{"formula": "CaLa2Pd", "sg": "Pnma", "xc": "GGA-PBEsol", "lowest optical phonon at the zone centre (negative if imaginary) [cm⁻¹]": 33.37}
{"formula": "Zr3MoSi2Ge2", "sg": "Pmm2, No. 25", "xc": "GGA-PBEsol", "lowest optical phonon at the zone centre (negative if imaginary) [cm⁻¹]": 46.68}
{"formula": "NaMgSb", "sg": "F-43m, No. 216", "xc": "GGA-PBEsol", "lowest optical phonon at the zone centre (negative if imaginary) [cm⁻¹]": 179.7, "birefringence (extraordinary less ordinary index)": 0.000}
{"formula": "Sr3Sc4O9", "sg": "R3, No. 146", "xc": "MACE-MPA-0 (machine-learned potential)", "lowest optical phonon at the zone centre (negative if imaginary) [cm⁻¹]": 63.68}
{"formula": "ordered RhCd0.5Hg1.5", "sg": "Cmmm, No. 65", "case": "+1.5% uniaxial strain parallel to [010]", "xc": "r²SCAN", "lowest optical phonon at the zone centre (negative if imaginary) [cm⁻¹]": 53.83}
{"formula": "Hf3Pb", "sg": "Cmcm, No. 63", "xc": "GGA-PBEsol", "lowest optical phonon at the zone centre (negative if imaginary) [cm⁻¹]": 53.61}
{"formula": "La2ZnO4", "sg": "I4/mmm, No. 139", "xc": "r²SCAN", "lowest optical phonon at the zone centre (negative if imaginary) [cm⁻¹]": 122.0}
{"formula": "ZrNi2Si2", "sg": "I4/mmm", "case": "+2.4% biaxial strain in the (001) plane", "xc": "HSE", "lowest optical phonon at the zone centre (negative if imaginary) [cm⁻¹]": 160.7}
{"formula": "AuZn2AlTe4", "sg": "I-42m, No. 121", "case": "using the AgZn2AlTe4 cell parameters", "xc": "GGA-PBEsol", "lowest optical phonon at the zone centre (negative if imaginary) [cm⁻¹]": 35.33}
{"formula": "Ba2Pt2In", "sg": "C2/c, No. 15", "xc": "MACE-MPA-0 (machine-learned potential)", "lowest optical phonon at the zone centre (negative if imaginary) [cm⁻¹]": 46.66}
{"formula": "Ag2CoAl3", "sg": "P4/mmm", "case": "on the lattice of Ir2CoAl3", "xc": "PET-OMat-S (machine-learned potential)", "lowest optical phonon at the zone centre (negative if imaginary) [cm⁻¹]": 100.0}
{"formula": "Mg4CuGa", "sg": "I422, No. 97", "xc": "r²SCAN", "lowest optical phonon at the zone centre (negative if imaginary) [cm⁻¹]": 123.4}